DFT results

Task: estimate the r²SCAN+U result for cubic ErCu₃Fe₄O₁₂ (#204) (temperature: 300 K).
Answer: heat-carrier mean free path (median) 1.5 nm, median velocity of the phonons responsible for heat conduction 2.2 km s⁻¹ and median lifetime of the phonons responsible for heat conduction 0.70 ps

Q: What does r²SCAN+rVV10 give for orthorhombic Nb₂PSe₁₀ (#18)?
A: The closest P–Se contact distance is 2.18 Å, the minimum Se–Se interatomic distance is 2.31 Å and the closest Nb–Se contact distance is 2.62 Å.

Q: What does a dielectric-dependent hybrid+SOC give for β-Al0.75In0.5Ga0.75O3/β-Al0.75In0.25GaO3 on β-Ga2O3(001) (remark: this method failed a lab check: barrier for holes)?
A: The barrier height for holes going from β-Al₀.₇₅In₀.₅Ga₀.₇₅O₃ to β-Al₀.₇₅In₀.₂₅GaO₃ is 0.154 eV.

Q: What does HSE06 hybrid DFT give for AgBr2Cl5 (P1)?
A: The theoretical electronic band gap of a single layer is 3.11 eV.

Q: What does HSE06+SOC give for holes in triclinic Sb₃SeS₃ (#2)?
A: The Seebeck coefficient (1e+18 cm⁻³ doping, 900 K) is -4 μV/K, the Seebeck coefficient (1e+19 cm⁻³ doping, 900 K) is -4 μV/K, the Seebeck coefficient (1e+20 cm⁻³ doping, 900 K) is -5 μV/K and the Seebeck coefficient (1e+21 cm⁻³ doping, 900 K) is -12 μV/K.

Q: What does r²SCAN+U+rVV10 give for Cr2VI6 (C2/m)?
A: The V/N is 33 Å^3/atom.

Q: What does r2SCAN meta-GGA give for tetragonal Fe₄CoSi (#123)?
A: The electric field gradient V_zz at Co is -0.39 ×10²¹ V/m², the EFG asymmetry parameter η at the Co site is 0.00, the absolute value of eQV_zz/h at the cobalt nucleus is 3.95 MHz, the highest ν_NQR(Co) is 0.846 MHz, the electric field gradient V_zz at Si is -0.90 ×10²¹ V/m² and the EFG asymmetry parameter η at the Si site is 0.00.

Task: estimate the r²SCAN+DMFT at 600 K with no U on the anions, paramagnetic, from the conductivity under 0.5 eV result for triclinic NiCoO₃ (#2) (double counting: following, bands: r2scan, kelvin: 600, wavelength: 633) (remark: as a metal, which may be false).
Answer: effective plasma frequency ω_p from the DMFT optical spectral weight below 0.5 eV 2.46 eV

Q: What does r²SCAN+U give for monoclinic Cs₂NaMnF₆ (#12)?
A: The elastic tensor component C46 is -1.4 GPa.

Task: estimate the r²SCAN+rVV10 result for tetragonal CdCrRh₄Ga₂ (#123).
Answer: theoretical band gap 0.0 eV

Task: estimate the PBEsol+DMFT result for Hf_Ti (site 6 of 6) in trigonal Ti₂CN (#156) (1-in-24 replacement).
Answer: largest persistent d-electron local moment in the paramagnet 0.133 Bohr magnetons and max. instantaneous d moment 1.502 Bohr magnetons

Q: What does r2SCAN meta-GGA give for LaY3Mn4Si4 (P4mm)?
A: The shear modulus μ is 58 GPa and the Young's modulus (Y) is 140 GPa.